DFT results

| Compound | Symmetry | Method | Estimated Ce³⁺ Stokes shift [eV] | Estimated PL linewidth of each Ce(III) doublet component at T = 300 K [meV] |
|---|---|---|---|---|
| NaLi3CaGd4Mg3Si4O16F8 | #5 | an estimate of Ce³⁺'s light (r2SCAN+U ΔSCF and a learned potential's force constants) | 0.38 | 262 |
| BaTa2O6 | #162 | an estimate of Ce³⁺'s light (r2SCAN+U ΔSCF and a learned potential's force constants) | 0.14 | 154 |